DFT results

Cu7AgO4 (C2/m)
functional: PET-OMat-S (machine-learned potential)
cell volume V: 337.1 Å³
number of atoms in the cell: 24
volume per atom: 14.04 Å³

DyNiSi (Pnma, no. 62)
functional: r2SCAN meta-GGA
cell volume V (Z = 4): 201.5 Å³
volume per atom: 16.79 Å³